DFT results

Within SevenNet-l3i5 (machine-learned potential), hexagonal titanium dioxide (P6_3/mmc) is found to have a unit cell volume of 297.5 Å³, a number of atoms in the cell of 12 and a volume per atom of 24.79 Å³.
Within r2SCAN+rVV10, orthorhombic W2TiMoTe8 (Pmm2) is found to have a unit cell volume (Z = 1) of 314.2 Å³.
Within PET-OMat-S (machine-learned potential), orthorhombic Mn2Co3CuNi2 (Fmmm) is found to have a unit cell volume of 364.2 Å³, a number of formula units Z of 4 and a volume per atom of 11.38 Å³.
Within r²SCAN, monoclinic Mg3Zr2TiN6 (C2/m) is found to have a unit cell volume (24 atoms) of 262.1 Å³.
Within r²SCAN, tetragonal HoPaN2Se (I4mm) is found to have a unit cell volume (10 atoms) of 181.9 Å³.
Within r²SCAN, tetragonal Th2Au (I4/mcm) is found to have a unit cell volume (Z = 4) of 335.6 Å³.
Cd2SeTe (R-3m) was studied in PBE, where its unit cell volume (hexagonal axes, 12 atoms) equals 311.5 Å³.
Within HSE12s, orthorhombic BaZn3O4 (Cmmm) is found to have a unit cell volume (Z = 2) of 248.2 Å³.
Within PBE+U, cubic Li4CrF7 (F-43m) is found to have a unit cell volume of 587.0 Å³ and a number of atoms in the cell of 48.
Within r²SCAN, monoclinic BaPtAuBiSb (P2_1/m) is found to have a unit cell volume (10 atoms) of 264.5 Å³.
Within PBEsol, rhombohedral CsK2TbCl6 (R3) is found to have a unit cell volume (hexagonal axes, 30 atoms) of 1009 Å³.
monoclinic Ga4Se3S (Cm) was studied in r2SCAN+D3(BJ), where its unit cell volume equals 379.4 Å³ and its number of formula units Z equals 2.